First-principles data

r²SCAN+rVV10 run on RbNaTcCl6 (#163) finished: distance to the convex hull = 65 meV per atom, cohesive energy per atom = 3.43 eV per atom, crystal density = 2.57 g/cm^3